When CrGe$_2$F$_6$ in P$\bar{1}$ is calculated with LDA+U, the magnetization M is 0.44 Bohr magnetons per atom.

When Y3NiPt2Zn3 in P-62m is calculated with PBEsol + spin-orbit coupling, the Δ$_{SC}$ is 0.23 meV, the relative width of the superconducting gap distribution is 17 %, the London penetration depth λ$_L$ is 69 nm, the coherence length is 200 nm, the electronic heat capacity coefficient renormalised by electron-phonon coupling is 26 mJ/(K² mol of formula units) and the spin-summed Fermi-level DOS is 0.79 per eV per atom.

When Lu$_2$Al$_3$P$_3$S$_3$ in Pmm2 is calculated with N12-SX, the calculated energy band gap is 2.57 eV.

When a Ca$_3$Ga$_4$(001) slab in Immm (top layer Ca, then Ga) is calculated with DFT-r2SCAN, the γ$_{surf}$ is 0.53 J m⁻².

We ran HSE06 + spin-orbit coupling on anti-K2NiF4-type Ba$_4$Sb$_2$O and found that its S$_{undoped}$(600 K) with DOS scattering is -461 μV K⁻¹ and its S$_{undoped}$(900 K) with DOS scattering is -364 μV K⁻¹.

When InGa4Sn2 in C2/c is calculated with DFT-r2SCAN, the average In Bader charge is 0.28 e, the average Ga Bader charge is -0.04 e and the average Sn Bader charge is -0.07 e.

We ran PET-OMAD-S+D3(BJ) (machine-learned potential) on InGa$_5$Te$_3$Se$_3$ in Cm (+2% axial strain along [010] at fixed cross-section) and found that its lowest optical-branch frequency at the BZ center (negative for an imaginary mode) is 40.06 cm⁻¹.

We ran DFT-r2SCAN on YScTeSe in R3m and found that its Im ε$_{inter}$ at ħω = 0.5 eV is 76, its Im ε$_{inter}$ at ħω = 0.75 eV is 47, its Im ε$_{inter}$ at ħω = 1 eV is 27, its Im ε$_{inter}$ at ħω = 1.25 eV is 19, its Im ε$_{inter}$ at ħω = 1.5 eV is 18 and its Im ε$_{inter}$ at ħω = 2 eV is 7.0.

We ran DFT-r2SCAN on Fe$_2$NiAuN in P4/mmm and found that its real permittivity ε′ at 633 nm is 4.8 and its imaginary dielectric function ε$_2$(633 nm) is 20.

When Li2MgZnAs2 in P-4m2 is calculated with BLYP, the lowest optical-branch frequency at the BZ center (negative for an imaginary mode) is 105.6 cm⁻¹.

When C10H20O2Si in P-1 is calculated with r²SCAN+rVV10, the electron density-of-states effective mass is 1.4 m_e, the effective DOS N$_c$ (T = 300 K) is 4.4e+19 per cm³, the splitting between the lowest and second-lowest conduction bands is 0.41 eV, the effective mass of holes is 4.8 m_e, the m$_h$* (DOS) is 8.3 m_e and the effective valence band density of states (300 K) is 6e+20 per cm³.

When Sr$_3$FeTiO$_7$ in I4mm is calculated with r²SCAN+U, the magnetization M is 0.33 Bohr magnetons per atom.